DFT results

Formula	Space group	Case	Functional	Result
rhombohedral Ca2TeSe	R-3m	-	r²SCAN+rVV10	electron DOS effective mass 0.98 m₀; effective DOS Nc (T = 300 K) 2.5e+19 per cm³; ΔE to next CB 2.15 eV; hole effective mass 0.61 m₀; density-of-states mass md* for holes 0.96 m₀; valence-band effective DOS at 300 K 2.4e+19 per cm³
AmTa2O7	C2/m	-	DFT (r2SCAN)	O 2p orbital occupancy per atom 4.8; mean energy of the filled oxygen 2p states measured from the valence band edge -3.08 eV
trigonal calcium magnesium nickel arsenide Ca3Mg2Ni2As4	P-3m1	-	DFT (r2SCAN)	calculated energy band gap 0.00 eV
monoclinic rubidium thallium plutonium oxide Rb3Tl2PuO6	C2/m	-	DFT (r2SCAN)	convex hull distance ΔE_hull 57 meV/atom; cohesion energy 4.01 eV atom⁻¹; density 6.94 g cm⁻³; DFT+SOC formation energy -1.809 eV atom⁻¹
tetragonal HoBi2O4Br	P4/mmm	-	DFT (r2SCAN)	rms displacement of Br along c at 298 K 0.129 Å; rms displacement of Br perpendicular to c at 298 K 0.116 Å
monoclinic lanthanum molybdenum chromium carbide La2MoCrC3	Cm	-	DFT (r2SCAN)	magnetic moment 0.00 μ_B/atom
hexagonal niobium zinc indium carbide Nb4ZnInC2	P-6m2	-	DFT (r2SCAN)	Re(ε) at 633 nm 5.2; imaginary part of the dielectric constant at a wavelength of 633 nm 17
tetragonal cadmium zinc oxide CdZn4O5	I-4m2	antisite Cd on the Zn sublattice (Cd(Zn)), crystallographic site 4e at (0, 0, 0.39), synthesis conditions most favoring the defect	r²SCAN with HSE06 band edges	formation energy (EF = Eg/2) 0.39 eV